Calculated properties

| compound | space group | system | method | remark | result |
|---|---|---|---|---|---|
| calcium cobalt germanide CaCo2Ge2 | I4/mmm, no. 139 | isolated Ba impurity | DFT-r2SCAN | it replaces Ca | enthalpy of dissolution per solute atom at saturation 1.13 eV; change in volume on solute incorporation 15.8 Å³ per solute atom |
| C2H5KN3O3PS2 | P-1, no. 2 | (010) face, H termination above HO, from the bulk band edges | r²SCAN+rVV10 | - | conduction band minimum below the vacuum level 1.87 eV |
| amorphous aluminum oxynitride (N/(N+O) = 0.43) | - | - | r²SCAN+rVV10 | a learned potential made the glass | electronic dielectric constant 3.46; ε_s 9.13 |
| BaPdP2O8 | R-3, no. 148 | - | DFT-r2SCAN | without LO-TO splitting | maximum zone-center phonon frequency (no LO-TO splitting) 1119 cm^-1 |
| SrSeO4 | Cmcm, no. 63 | - | DFT-r2SCAN | - | effective hole mass parallel to a 2.6 m_e; effective mass of holes in the b direction 4.8 m_e; c-axis hole effective mass 12 m_e |
| holmium nickel silicide HoNi2Si2 | I4/mmm, no. 139 | - | DFT-r2SCAN | - | Drude plasma frequency 5.1 eV; Fermi-surface rms of the electron group velocity 0.47 ×10⁶ m/s; total DOS at the Fermi level (both spins) 0.68 per eV per atom; electron-phonon coupling strength 0.43; transport e-ph coupling strength (λ_tr) 0.49; phonon energy ħω where cumulative λ_tr(ω) reaches λ_tr/2 18 meV |
| Se8S | C2, no. 5 | - | AMSET without the carriers' screening of phonons (r²SCAN's bands fitted to HSE06's, with spin-orbit coupling) | - | Seebeck coefficient calculated with AMSET at 600 K and a hole concentration of 10¹⁹ cm⁻³ 485 μV/K; Fröhlich scattering rate for holes in the pristine material at 600 K 47.7 per ps |
| Fm-3m SrF2(110) on Pnma La2TiO5(100) | - | - | r²SCAN+rVV10 with HSE06 band edges | - | valence band step from La2TiO5 to SrF2 -2.68 eV; conduction band step from La2TiO5 to SrF2 1.29 eV |
| ordered CdTe0.5Se0.5 | I-42d, no. 122 | vacant Se site | DFT-HSE06 | further charges may be stable | (2+/0) level relative to the valence band maximum 1.03 eV; (2+/0) level's depth below the conduction band minimum 0.43 eV |
| C17H10N5O8Te4 | P-1, no. 2 | - | HSE06+D3(BJ) | - | computed E_g (direct) 1.077 eV; direction-averaged hole mass m_h (harmonic mean) 0.974 m_e |
| Al11O15N | P1 | N on Al's site, site 1a at 0.52 0.24 0.86 | r²SCAN with HSE06 band edges | further charges may be stable | (1-/2-) level relative to the valence band maximum 3.43 eV; (1-/2-) level's depth below the conduction band minimum 2.52 eV; (2-/3-) level relative to the valence band maximum 4.49 eV; (2-/3-) level's depth below the conduction band minimum 1.46 eV; (3-/4-) level relative to the valence band maximum 5.52 eV; (3-/4-) level's depth below the conduction band minimum 0.43 eV |
| Ba2AgB2O6 | C2/m, no. 12 | at T = 600 K | DFT-r2SCAN | - | grain-interior phonon thermal conductivity parallel to a at 100 nm grain size 0.86 W m⁻¹ K⁻¹; single-grain lattice thermal conductivity κ_l (b axis, 100 nm grain) 1.9 W m⁻¹ K⁻¹; intragranular κ_lat along the c axis (grain size 100 nm) 1.3 W m⁻¹ K⁻¹ |
| fcc Rh (110) on an orthorhombic TiSi (001) substrate, lattice match 2 | - | - | r²SCAN+rVV10 | - | work of separation W_sep 4.67 J/m²; shortest film–substrate distance 2.19 Å; contact potential difference 0.753 eV |
| cobalt tin fluoride CoSnF6 | R-3, no. 148 | at T = 300 K | r²SCAN+U | - | grain-interior phonon thermal conductivity parallel to a at 100 nm grain size 3.9 W m⁻¹ K⁻¹; single-grain lattice thermal conductivity κ_l (b axis, 100 nm grain) 3.9 W m⁻¹ K⁻¹; intragranular κ_lat along the c axis (grain size 100 nm) 5.2 W m⁻¹ K⁻¹ |
| cubic RbF (100) on a cubic YN (100) substrate | - | - | r²SCAN+rVV10 | - | work of separation W_sep 0.336 J/m²; shortest film–substrate distance 2.45 Å; interface dipole barrier -2.22 eV |
| Li2MnHfO4 | I-4m2 | - | r²SCAN+U | - | formation energy per atom -2.78 eV atom⁻¹ |
| C22H18CuN2O18Yb2 | P-1, no. 2 | - | r²SCAN+rVV10 | - | bulk modulus B_0 21 GPa |
| scandium nickel germanide Sc2Ni6Ge | C2/m, no. 12 | - | DFT-r2SCAN | - | volume per atom 13.2 A^3/atom |
| Y4PdPt3 | Pm | (001) surface, ending in Pt over Y | DFT-r2SCAN | - | work function 3.88 eV |
| strontium silver selenide Sr2Ag7Se6 | P-31m, no. 162 | - | DFT-r2SCAN | - | volume per atom 23.8 A^3/atom |
| Cd2MgSe2S | Cmc2_1, no. 36 | (310) face, CdSe termination above MgCdSeS, from the bulk band edges | r²SCAN+rVV10 | - | surface ionization potential 6.37 eV |
| aluminum titanium telluride AlTi4Te8 | F-43m, no. 216 | - | DFT-HSE06 | - | computed direct band gap 0.56 eV |
| copper nickel aluminum phosphide CuNi4AlP | P4/mmm, no. 123 | lattice parameters set to PdNi4AlP values | vdW-DF3-opt1 | - | density of states N(E) averaged over approximately E_F ± 0.2 eV 0.446 states/eV per atom |
| cesium potassium thallium arsenide Cs2KTlAs2 | Ibam, no. 72 | - | r²SCAN+rVV10 | - | NN Tl–As separation 2.81 Å; NN K–As separation 3.29 Å; NN Cs–As separation 3.61 Å |